First-principles data

[HSE] B1 LiF: NAC-corrected ω_max at Γ = 650 cm⁻¹, LO phonon frequency at Γ = 650 cm⁻¹; vs experimental value: zone-centre LO phonon = 662 cm⁻¹ (cubic)